Simulation summary

Compound & Symmetry & Case & Theory & Remark & Result \\
\hline
ScMgPtIn & #216 & - & DFT-r2SCAN & - & DOS at the Fermi level (SOC included) 0.48 per eV per atom \\
Ba2Ca2BiPO & I4mm & at 600 K & r2SCAN+rVV10 & - & median phonon mean free path for heat conduction 17 nm; median heat-carrier speed 2.2 km s⁻¹; median τ of heat-carrying phonons 8.3 ps \\
Y$_4$Ir$_3$Au & #123 & - & DFT-r2SCAN & - & DOS at the Fermi level (SOC included) 0.48 per eV per atom \\
Co$_2$HfSi$_2$ & #139 & (110) in-plane biaxial strain of +2% & HISS & - & softest optical mode frequency at q = 0 (negative if unstable) 127.5 1/cm \\
BaBSe3 & C2/m & - & r2SCAN+rVV10 & - & L* 65; CIELAB a* (+ red, − green) -4; color parameter b* 35; CIELAB chroma C* 35 \\
Ti2CoNi & P4/mmm & - & DFT-r2SCAN & - & dip position in the reflection spectrum 630 nm; dip reflectivity R$_{dip}$ 39 % \\
Nd$_5$As$_2$O$_{10}$Cl & #12 & - & G0W0@r2SCAN & 4f levels left out & one-shot GW band gap 5.36 eV \\
K4PdO4 & I4/m & - & DFT-r2SCAN & - & L* 47; CIELAB a* (+ red, − green) 22; color parameter b* 24; CIELAB chroma C* 33 \\